| compound | space group | method | remark | result |
|---|---|---|---|---|
| rhombohedral Ga<sub>5</sub>PBi<sub>2</sub>Sb<sub>2</sub> | R3m, no. 160 | DFT-r2SCAN | - | cell volume (hexagonal axes) 848.0 Å³; number of formula units Z 3 |
| hexagonal Cr<sub>2</sub>ZnN | P6<sub>3</sub>/mmc, no. 194 | MS0 | - | cell volume (Z = 2) 82.69 Å³ |
| hexagonal Hf<sub>4</sub>ZnGaN<sub>2</sub> | P-6m2, no. 187 | optB88-vdW | - | cell volume (Z = 1) 124.4 Å³ |
| Be8SiAs4 | I4/m | DFT-r2SCAN | - | cell volume 375.7 Å³; number of formula units Z 2 |
| monoclinic In<sub>2</sub>GaTe<sub>2</sub>S<sub>2</sub> | Pm, no. 6 | PBE+D3(BJ) | - | cell volume 395.8 Å³; number of formula units Z 2; volume per atom 28.27 Å³ |
| monoclinic Sr<sub>2</sub>InNbN<sub>4</sub> | C2/m, no. 12 | DFT-PBE | - | cell volume (Z = 2) 231.9 Å³; volume per atom 14.49 Å³ |
| monoclinic IrNi<sub>3</sub>Si<sub>4</sub> | Pm, no. 6 | DFT-PBE | - | cell volume 103.1 Å³; number of formula units Z 1 |
| orthorhombic IrB<sub>2</sub> | Pmmn, no. 59 | DFT-PBEsol | - | cell volume 56.67 Å³; number of formula units Z 2 |
| TaRuNiCu | Pmmm | DFT-HSE06 | - | cell volume (Z = 1) 52.66 Å³ |
| monoclinic H<sub>3</sub>IO<sub>2</sub> | Cm, no. 8 | r2SCAN+D4 | - | cell volume 179.5 Å³; number of formula units Z 2; volume per atom 14.96 Å³ |
| cubic Ba<sub>2</sub>ScOsO<sub>6</sub> | Fm-3m, no. 225 | DFT-PBE | - | cell volume 552.4 Å³; number of atoms in the cell 40; volume per atom 13.81 Å³ |
| As2S2Se | R3m | HSE06+D3(BJ) | - | cell volume (hexagonal axes, Z = 3) 298.4 Å³; volume per atom 19.89 Å³ |
| rhombohedral KAg<sub>2</sub>CrCl<sub>6</sub> | R3, no. 146 | r2SCAN+U+rVV10 | - | cell volume (hexagonal axes) 725.7 Å³; number of atoms in the cell 30 |
| rhombohedral NaLi<sub>4</sub>NBr<sub>2</sub> | R-3m, no. 166 | MACE-MPA-0 (machine-learned potential) | - | cell volume (hexagonal axes, Z = 3) 400.0 Å³ |
| monoclinic AgInSn<sub>2</sub>SiN<sub>4</sub> | P2<sub>1</sub>/c, no. 14 | r2SCAN+rVV10 | - | cell volume (Z = 4) 559.4 Å³ |
| orthorhombic Zn<sub>3</sub>SeTe<sub>2</sub> | Imm2, no. 44 | DFT-PBEsol | - | cell volume (Z = 2) 312.1 Å³; volume per atom 26.01 Å³ |
| tetragonal HfZn | P4/mmm, no. 123 | PET-MAD-S 1.6 (machine-learned potential) | - | cell volume 35.19 Å³; number of atoms in the cell 2; volume per atom 17.60 Å³ |
| tetragonal RbMnRuAs<sub>2</sub> | I-4m2, no. 119 | DFT-r2SCAN | - | cell volume 226.4 Å³; number of formula units Z 2 |
| hexagonal LuCo<sub>3</sub>B<sub>2</sub> | P6/mmm, no. 191 | DFT (LDA) | - | cell volume (6 atoms) 59.94 Å³ |
| NiAs-type TiAs | P6<sub>3</sub>/mmc, no. 194 | DFT-PBEsol | - | cell volume (Z = 2) 68.39 Å³ |
| orthorhombic CoNiGeSi | Pmn2<sub>1</sub>, no. 31 | DFT-PBE | - | cell volume (8 atoms) 101.9 Å³ |
| trigonal Rh<sub>5</sub>PtNi<sub>4</sub> | P3m1, no. 156 | DFT-r2SCAN | doubtful | cell volume (10 atoms) 129.8 Å³ |
| Ti2InC | P63/mmc | r2SCAN+D4 | - | cell volume (8 atoms) 119.2 Å³ |
| tetragonal Pb<sub>2</sub>Al | I4/mmm, no. 139 | DFT-PBE | - | cell volume 165.9 Å³; number of atoms in the cell 6; volume per atom 27.65 Å³ |